{"compound": "intermetallic Ba2Au3ZnGa4", "space_group": "#115", "method": "r2SCAN meta-GGA", "E_above_hull [meV per atom]": 32, "E_coh per atom [eV/atom]": 3.28, "density of states at the Fermi level [per eV per atom]": 0.54, "γ_band [mJ/(mol K²)]": 12.8, "density [g/cm³]": 8.88, "formation energy E_f calculated with spin–orbit coupling (SOC) [eV/atom]": -0.582}
{"compound": "intermetallic Ni8Pd6Cu", "space_group": "#2", "method": "r2SCAN meta-GGA", "E_above_hull [meV per atom]": 62, "E_coh per atom [eV/atom]": 4.35, "density of states at the Fermi level [per eV per atom]": 0.87, "γ_band [mJ/(mol K²)]": 30.7, "density [g/cm³]": 10.33}
{"compound": "potassium chromium oxide (KCr2O4)", "space_group": "#10", "method": "r²SCAN+U", "E_above_hull [meV per atom]": 77, "density of states at the Fermi level [per eV per atom]": 0.41, "γ_band [mJ/(mol K²)]": 6.72, "density [g/cm³]": 3.73}
{"compound": "CaLa3O4Se3", "space_group": "#38", "method": "r2SCAN meta-GGA", "E_above_hull [meV per atom]": 43, "E_coh per atom [eV/atom]": 5.88, "density of states at the Fermi level [per eV per atom]": 0.13, "γ_band [mJ/(mol K²)]": 3.5, "density [g/cm³]": 5.48}
{"compound": "intermetallic Pd5Au7", "space_group": "#12", "method": "r2SCAN meta-GGA", "E_above_hull [meV per atom]": 45, "E_coh per atom [eV/atom]": 3.77, "density of states at the Fermi level [per eV per atom]": 0.40, "γ_band [mJ/(mol K²)]": 11.4, "density [g/cm³]": 15.97, "formation energy E_f calculated with spin–orbit coupling (SOC) [eV/atom]": -0.070}
{"compound": "LaSeF (lanthanum fluoride selenide)", "space_group": "#187", "method": "r2SCAN meta-GGA", "vib. entropy (50 K) [J/(mol K)]": 10.2, "vib. entropy (100 K) [J/(mol K)]": 34.2, "vib. entropy (200 K) [J/(mol K)]": 73.5, "vib. entropy (298 K) [J/(mol K)]": 100.5, "vib. entropy (600 K) [J/(mol K)]": 150.9, "vib. entropy (1000 K) [J/(mol K)]": 188.7}
{"compound": "Ba3HgTe3", "space_group": "P4/nmm", "method": "r²SCAN+rVV10, harmonic, at constant volume", "harmonic vibrational heat capacity at 298 K calculated with r2SCAN [J/(mol K)]": 172.2}
{"compound": "bismuth cobalt ruthenium oxide (BiCoRuO6)", "space_group": "#149", "method": "r²SCAN+U", "CV,m at 50 K [J/(mol K)]": 27.9, "CV,m at 100 K [J/(mol K)]": 66.6, "CV,m at 200 K [J/(mol K)]": 132.3, "CV,m at 298 K [J/(mol K)]": 170.1, "CV,m at 600 K [J/(mol K)]": 207.9, "CV,m at 1000 K [J/(mol K)]": 218.7}
{"compound": "bismuth chromium telluride (BiCrTe2)", "space_group": "#166", "method": "r²SCAN+rVV10", "E_above_hull [meV per atom]": 106, "E_coh per atom [eV/atom]": 3.06, "density of states at the Fermi level [per eV per atom]": 0.28, "γ_band [mJ/(mol K²)]": 2.64, "density [g/cm³]": 7.28, "formation energy E_f calculated with spin–orbit coupling (SOC) [eV/atom]": -0.250}
{"compound": "palladium aluminum germanide (Pd6Al2Ge)", "space_group": "#136", "method": "r2SCAN meta-GGA", "E_above_hull [meV per atom]": 87, "E_coh per atom [eV/atom]": 4.60, "density of states at the Fermi level [per eV per atom]": 0.41, "γ_band [mJ/(mol K²)]": 8.73, "density [g/cm³]": 9.72}
{"compound": "ordered HgSe0.5S0.5", "space_group": "#115", "method": "r²SCAN+rVV10", "E_above_hull [meV per atom]": 38, "E_coh per atom [eV/atom]": 2.03, "density of states at the Fermi level [per eV per atom]": 0.006, "γ_band [mJ/(mol K²)]": 0.026, "density [g/cm³]": 7.80, "formation energy E_f calculated with spin–orbit coupling (SOC) [eV/atom]": -0.222}
{"compound": "Ti(SeO3)2", "space_group": "P21/c", "method": "r2SCAN meta-GGA", "CV,m at 50 K [J/(mol K)]": 34.2, "CV,m at 100 K [J/(mol K)]": 75.6, "CV,m at 200 K [J/(mol K)]": 135.0, "CV,m at 298 K [J/(mol K)]": 168.3, "CV,m at 600 K [J/(mol K)]": 205.2, "CV,m at 1000 K [J/(mol K)]": 216.9}
{"compound": "intermetallic TaRuCoZn (110)", "space_group": "#216", "system": "4.2 Å thin film", "method": "PBEsol+DMFT", "electronic specific-heat coefficient γ [mJ/(mol K²)]": 10.064}
{"compound": "LaSnS3", "space_group": "Pnma", "method": "r2SCAN meta-GGA", "E_above_hull [meV per atom]": 92, "E_coh per atom [eV/atom]": 4.64, "density of states at the Fermi level [per eV per atom]": 0.30, "γ_band [mJ/(mol K²)]": 3.60, "density [g/cm³]": 5.16, "formation energy E_f calculated with spin–orbit coupling (SOC) [eV/atom]": -1.429}
{"compound": "titanium vanadium germanide (Ti2VGe6)", "space_group": "#21", "system": "(001) surface plane, 6.7 Å thin film", "method": "PBEsol+DMFT", "electronic specific-heat coefficient γ [mJ/(mol K²)]": 26.208}
{"compound": "La4BiAs2Se", "space_group": "#10", "method": "r²SCAN+rVV10", "E_above_hull [meV per atom]": 31, "E_coh per atom [eV/atom]": 5.36, "density of states at the Fermi level [per eV per atom]": 0.30, "γ_band [mJ/(mol K²)]": 5.60, "density [g/cm³]": 6.69, "formation energy E_f calculated with spin–orbit coupling (SOC) [eV/atom]": -1.823}